Calculated properties

We ran DFT-r2SCAN on ScZnKTe3 (Cmcm) and found that its volume of the conventional unit cell is 754.6 Å³, its number of formula units Z is 4 and its volume per atom is 31.44 Å³.
We ran PET-OMat-S (machine-learned potential) on NiAu4Zn3 (P4/mmm) and found that its unit cell volume (8 atoms) is 125.3 Å³.